Computed values

Q: What does PET-OMat-S (machine-learned potential) give for Nb8Cu (space group I4/mmm)?
A: The volume of the conventional unit cell (18 atoms) is 319.2 Å³.